Q: What does r2SCAN+rVV10 give for indium antimonide (In5Sb) (C2/m)?
A: The total magnetic moment is 0.00 μB per formula unit.